r2SCAN run on orthorhombic ZnP2 (Pna21) finished: hull distance = 0.0 meV atom⁻¹, cohesive energy (E_coh) = 3.08 eV/atom, ρ = 3.58 g cm⁻³ [measured: ZnP2 (phase not stated): density = 3.51 g/cm³]
r2SCAN+rVV10 run on C3H16N2O8P2 (C2/c) finished: hull distance = 39 meV atom⁻¹, cohesive energy (E_coh) = 4.23 eV/atom, ρ = 1.86 g cm⁻³
r2SCAN run on trigonal LaMgInGe2 (P3m1) finished: hull distance = 0.0 meV atom⁻¹, cohesive energy (E_coh) = 3.78 eV/atom, ρ = 5.57 g cm⁻³
r2SCAN+U run on tetragonal MnTaNbO6 (P42nm) finished: hull distance = 25 meV atom⁻¹, ρ = 6.63 g cm⁻³, formation energy E_f calculated with spin–orbit coupling (SOC) = -2.905 eV/atom
r2SCAN run on tetragonal Sr12Al14O33 (I-4) finished: hull distance = 18 meV atom⁻¹, cohesive energy (E_coh) = 6.07 eV/atom, ρ = 3.48 g cm⁻³
r2SCAN+rVV10 run on tetragonal SbPCl4F6 (P4/n) finished: hull distance = 136 meV atom⁻¹, cohesive energy (E_coh) = 3.30 eV/atom, ρ = 2.98 g cm⁻³, formation energy E_f calculated with spin–orbit coupling (SOC) = -1.889 eV/atom
r2SCAN run on LaPr2SmO4Se3 (Amm2) (remark: 4f levels left out) finished: hull distance = 0.0 meV atom⁻¹, ρ = 6.46 g cm⁻³
r2SCAN run on monoclinic Sr2Sn3O8 (C2/m) finished: hull distance = 20 meV atom⁻¹, cohesive energy (E_coh) = 5.10 eV/atom, ρ = 5.64 g cm⁻³, formation energy E_f calculated with spin–orbit coupling (SOC) = -2.316 eV/atom
r2SCAN+rVV10 run on Tl6IBr5 (C2/m) finished: hull distance = 34 meV atom⁻¹, cohesive energy (E_coh) = 2.80 eV/atom, ρ = 6.58 g cm⁻³, formation energy E_f calculated with spin–orbit coupling (SOC) = -0.798 eV/atom
r2SCAN run on Ti2(PO4)2(SeO4) (Cc) finished: hull distance = 0.0 meV atom⁻¹, cohesive energy (E_coh) = 5.42 eV/atom, ρ = 3.03 g cm⁻³
r2SCAN+rVV10 run on Ba2CuAsO (P21/m) finished: hull distance = 62 meV atom⁻¹, cohesive energy (E_coh) = 4.52 eV/atom, ρ = 5.89 g cm⁻³
r2SCAN+U run on Fe15O16 (P1) finished: hull distance = 59 meV atom⁻¹, ρ = 5.50 g cm⁻³
r2SCAN+U run on monoclinic CuPtWO6 (Pc) finished: hull distance = 70 meV atom⁻¹, ρ = 9.09 g cm⁻³
r2SCAN run on monoclinic Na2AuF6 (P21/c) finished: hull distance = 52 meV atom⁻¹, cohesive energy (E_coh) = 3.17 eV/atom, ρ = 4.60 g cm⁻³, formation energy E_f calculated with spin–orbit coupling (SOC) = -1.988 eV/atom
r2SCAN+rVV10 run on monoclinic Tl2Ag2ZrSe4 (C2/m) finished: hull distance = 18 meV atom⁻¹, cohesive energy (E_coh) = 3.82 eV/atom, ρ = 7.66 g cm⁻³, formation energy E_f calculated with spin–orbit coupling (SOC) = -0.695 eV/atom
r2SCAN+rVV10 run on C11H8HgI3N3O (C2/m) finished: hull distance = 258 meV atom⁻¹, cohesive energy (E_coh) = 4.73 eV/atom, ρ = 3.31 g cm⁻³, formation energy E_f calculated with spin–orbit coupling (SOC) = -0.067 eV/atom